Simulation summary

AcMnSi (P4/nmm) | DFT-r2SCAN | volume of the unit cell (6 atoms): 147.5 Å³ | volume per atom: 24.58 Å³
Be2Cd3STe4 (Imm2) | DFT-PBEsol | unit cell volume (Z = 2): 532.8 Å³
AgCoSc2 (P4/mmm) | DFT-HSE06 | volume of the unit cell: 73.63 Å³ | number of formula units Z: 1 | volume per atom: 18.41 Å³
Ta3Os (Pm-3n) | DFT-r2SCAN | volume of the unit cell: 135.8 Å³ | number of atoms in the cell: 8
Ag2RuZr (P4/mmm) | DFT-r2SCAN | conventional cell volume: 67.55 Å³ | number of formula units Z: 1
Mn3BeAlSi4 (Fdd2) | DFT-PBE | cell volume V (72 atoms): 812.9 Å³
NiSnO2(OH)2 (Pc) | r²SCAN+rVV10 | unit cell volume (16 atoms): 154.4 Å³ | volume per atom: 9.650 Å³
monoclinic HfO2 | DFT-r2SCAN | unit cell volume (12 atoms): 136.6 Å³ | volume per atom: 11.38 Å³